Simulation summary

Compound, Space group, Method, Energy above hull [meV/atom], Cohesive energy [eV/atom], Density [g/cm³], Formation energy with spin-orbit coupling [eV/atom]
HgAs₂S₄, C2/m, r2SCAN+rVV10, 59, 2.87, 5.04, -0.135
Eu₂GdSbO₆, I4/m, r2SCAN meta-GGA, 104, 5.63, 7.89, -2.822